Calculated properties

Q: What does r²SCAN give for Rh2RuO6 (P42/mnm)?
A: The distance to the convex hull is 0.0 meV/atom, the cohesive energy is 4.87 eV/atom, the DOS(E$_F$) is 0.35 per eV per atom, the band-structure Sommerfeld coefficient γ$_{band}$ is 7.47 mJ/(mol K²) and the density is 7.16 g/cc.

Task: estimate the r²SCAN result for SrPd$_2$Au$_4$ (I4/mmm).
Answer: distance to the convex hull 20 meV/atom, cohesive energy 3.84 eV/atom, DOS(E$_F$) 0.33 per eV per atom, band-structure Sommerfeld coefficient γ$_{band}$ 5.46 mJ/(mol K²), density 13.47 g/cc and formation enthalpy with spin-orbit coupling -0.453 eV/atom

Task: estimate the r²SCAN result for Sr$_2$MgPd$_4$Al$_3$ (P$\bar{4}$m2).
Answer: distance to the convex hull 11 meV/atom, cohesive energy 3.98 eV/atom, DOS(E$_F$) 0.44 per eV per atom, band-structure Sommerfeld coefficient γ$_{band}$ 10.3 mJ/(mol K²) and density 5.71 g/cc

Task: estimate the r²SCAN result for MgIr$_5$Al$_4$ (P4/mmm).
Answer: distance to the convex hull 16 meV/atom, cohesive energy 6.13 eV/atom, DOS(E$_F$) 0.12 per eV per atom, band-structure Sommerfeld coefficient γ$_{band}$ 2.9 mJ/(mol K²), density 13.32 g/cc and formation enthalpy with spin-orbit coupling -0.932 eV/atom

Task: estimate the r²SCAN result for tetragonal Ag2PrSi2 (I4/mmm).
Answer: distance to the convex hull 0.0 meV/atom, DOS(E$_F$) 0.22 per eV per atom, band-structure Sommerfeld coefficient γ$_{band}$ 2.65 mJ/(mol K²) and density 7.09 g/cc

Q: What does r²SCAN give for InTa$_2$S$_6$ (P$\bar{3}$m1)?
A: The distance to the convex hull is 54 meV/atom, the cohesive energy is 4.97 eV/atom, the DOS(E$_F$) is 0.27 per eV per atom, the band-structure Sommerfeld coefficient γ$_{band}$ is 5.85 mJ/(mol K²), the density is 5.65 g/cc and the formation enthalpy with spin-orbit coupling is -0.966 eV/atom.

Task: estimate the r²SCAN result for Ti$_4$Nb$_2$Zn$_3$C$_3$ (C2/c).
Answer: distance to the convex hull 65 meV/atom, cohesive energy 5.48 eV/atom, DOS(E$_F$) 0.46 per eV per atom, band-structure Sommerfeld coefficient γ$_{band}$ 13.0 mJ/(mol K²) and density 6.13 g/cc

Task: estimate the r²SCAN result for Pd$_6$Al (R$\bar{3}$m).
Answer: distance to the convex hull 78 meV/atom, cohesive energy 4.35 eV/atom, DOS(E$_F$) 0.82 per eV per atom, band-structure Sommerfeld coefficient γ$_{band}$ 13.44 mJ/(mol K²) and density 10.66 g/cc

Q: What does r²SCAN give for FePd$_7$Cu$_4$ (P$\bar{3}$m1)?
A: The distance to the convex hull is 48 meV/atom, the cohesive energy is 4.17 eV/atom, the DOS(E$_F$) is 0.46 per eV per atom, the band-structure Sommerfeld coefficient γ$_{band}$ is 13.1 mJ/(mol K²) and the density is 10.66 g/cc.

Q: What does r²SCAN give for RuPdAl$_2$ (P4/mmm)?
A: The distance to the convex hull is 0.0 meV/atom, the cohesive energy is 5.29 eV/atom, the DOS(E$_F$) is 0.18 per eV per atom, the band-structure Sommerfeld coefficient γ$_{band}$ is 1.72 mJ/(mol K²) and the density is 8.02 g/cc.

Q: What does r²SCAN give for V$_2$CS (R$\bar{3}$m)?
A: The distance to the convex hull is 170 meV/atom, the cohesive energy is 5.77 eV/atom, the DOS(E$_F$) is 0.43 per eV per atom, the band-structure Sommerfeld coefficient γ$_{band}$ is 4.04 mJ/(mol K²) and the density is 5.25 g/cc.

Task: estimate the r2SCAN+rVV10 result for Sr3InP (C2/m).
Answer: distance to the convex hull 70 meV/atom, cohesive energy 3.22 eV/atom, DOS(E$_F$) 0.33 per eV per atom, band-structure Sommerfeld coefficient γ$_{band}$ 3.90 mJ/(mol K²) and density 3.69 g/cc

Task: estimate the r²SCAN result for MgCoNi$_{14}$ (Amm2).
Answer: distance to the convex hull 68 meV/atom, cohesive energy 4.44 eV/atom, DOS(E$_F$) 1.10 per eV per atom, band-structure Sommerfeld coefficient γ$_{band}$ 41.6 mJ/(mol K²) and density 8.68 g/cc

Task: estimate the r²SCAN result for GdRh$_4$B$_4$ (P4$_2$/nmc).
Answer: distance to the convex hull 25 meV/atom, cohesive energy 6.23 eV/atom, DOS(E$_F$) 0.49 per eV per atom, band-structure Sommerfeld coefficient γ$_{band}$ 10.35 mJ/(mol K²) and density 9.66 g/cc

Task: estimate the r²SCAN result for La2Pd3AuGe4 (P-4m2).
Answer: distance to the convex hull 3 meV/atom, cohesive energy 4.74 eV/atom, DOS(E$_F$) 0.42 per eV per atom, band-structure Sommerfeld coefficient γ$_{band}$ 10.0 mJ/(mol K²), density 9.10 g/cc and formation enthalpy with spin-orbit coupling -0.839 eV/atom

Q: What does r²SCAN give for YPt$_7$Sn$_2$Ge$_2$ (I4/mmm)?
A: The distance to the convex hull is 111 meV/atom, the cohesive energy is 5.47 eV/atom, the DOS(E$_F$) is 0.30 per eV per atom, the band-structure Sommerfeld coefficient γ$_{band}$ is 8.5 mJ/(mol K²), the density is 12.82 g/cc and the formation enthalpy with spin-orbit coupling is -0.579 eV/atom.